compound; space group; method; remark; net moment per formula unit [μB]
barium gallium tantalum oxide (Ba2GaTaO6); R-3m, #166; r2SCAN meta-GGA; -; 0.00
cadmium chromium oxide (Cd3Cr2O7); Cmcm, #63; r2SCAN meta-GGA; -; 0.00
Ti-Ir compound TiIr2; Cmcm, #63; r2SCAN meta-GGA; -; 0.00
rubidium plutonium chloride (RbPuCl6); P-31c, #163; r2SCAN+rVV10; -; 0.00
CFeSe3; R-3c, #167; DFT (PBEsol); another spin order may be lower; 1.50
Cr3GeO8; Pmmm; DFT (PBE); another spin order may be lower; 6.0
potassium sodium uranium fluoride (K2NaUF6); Fm-3m, #225; DFT (PBEsol); another spin order may be lower; 2.76
strontium nickel fluoride (Sr2NiF6); P-3m1, #164; r2SCAN meta-GGA; another spin order may be lower; 2.00
iron silicide (FeSi); P6/mmm, #191; r2SCAN meta-GGA; other calculations of this phase find no net moment; 1.37
BiPdTe; P213; r2SCAN meta-GGA; -; 0.00
lanthanum copper antimonide (La3Cu3Sb4); I-43d, #220; DFT (PBE); -; 0.00
C2O6PbSr; Cm, #8; r2SCAN meta-GGA; -; 0.00
copper rhodium tin sulfide (CuRhSnS4); Imma, #74; r2SCAN meta-GGA; -; 0.00
Na-Ca-Pt-In compound NaCaPt2In; Imm2, #44; r2SCAN meta-GGA; -; 0.00
Er-211 (BaCuEr2O5); -; r2SCAN+rVV10; "in its own antiferromagnetic order; 4f moments left out"; 0.00
O4SbV; P-1, #2; r2SCAN+D4; -; 0.00
CsScO2; P63/mmc; r2SCAN meta-GGA; -; 0.00
GaGeLi2NO3; P2_1, #4; HSE06 hybrid DFT; -; 0.00
orthorhombic Te2W; -; BLYP; it relaxed far from the starting structure; 0.00
lithium lead fluoride (LiPbF3); R3c, #161; DFT (PBE); -; 0.00
CoFe6Ni7; P4/mmm; DFT (PBEsol); another spin order may be lower; 20.98
RhCo4; Immm; DFT (PBEsol); another spin order may be lower; 7.24
yttrium iron gallium carbide (Y2Fe14Ga3C2); C2/m, #12; r2SCAN meta-GGA; -; 34.0
NaLiCrO4; Cmcm; r2SCAN meta-GGA; -; 0.00
La5Ge3P; P63/mcm; r2SCAN meta-GGA; -; 0.00
U2Cu4As5; I4/mmm; DFT (PBEsol); other calculations of this phase find no net moment; 3.48
Co3F8; Cmmm; r2SCAN+U; -; 5.00
CuPCl; C2/m; r2SCAN+rVV10; -; 0.00
Ti5Co4Ag; P4/mmm; r2SCAN meta-GGA; -; 4.72
Co-Rh-Ni compound Co7RhNi2; P3m1, #156; DFT (PBEsol); another spin order may be lower; 13.23
calcium copper iron oxide (Ca2CuFeO4); P4/mmm, #123; r2SCAN meta-GGA; another spin order may be lower; 3.64
Cd2Mn2SeTe3; P3m1, #156; rSCAN; another spin order may be lower; 10.0